Calculated properties

Within DFT (r2SCAN), Sr2Pt2Ga3Sn (Cm, no. 8) is found to have a Sn 5s orbital occupancy per atom of 1.5, a normalized first moment of the occupied Sn 5s projected density of states about EF of -7.45 eV, a Sn 5p orbital occupancy per atom of 2.9 and a normalized first moment of the occupied Sn 5p projected density of states about EF of -2.96 eV.

Within DFT (r2SCAN), LiSmO2 (P21/c, no. 14) (temp. 300 K) is found to have a cubic anharmonic force as a percentage of the harmonic force at classical thermal displacements of 15, a four-phonon percentage of the total scattering rate of heat-carrying phonons of 15 and a percentage of lattice thermal conductivity from wave-like tunnelling of 24.

Y2NiCu3Ga4 (P-4m2) was studied in DFT (r2SCAN), where its λ equals 0.48, its percentage of the electron-phonon coupling constant λ from the three lowest branches equals 31 %, its superconducting critical temperature Tc equals 0.65 K, its anisotropic Tc equals 0.70 K, its Tc^McMillan equals 0.77 K and its Tc^AD equals 0.79 K.

ZnIn2SnO6 (R3) was studied in DFT (r2SCAN), where its combined compliance S11 + S12 (0 K) equals 2.93 1/TPa, its 0 K compliance matrix element S13 equals -1.35 1/TPa and its 0 K compliance matrix element S33 equals 5.87 1/TPa.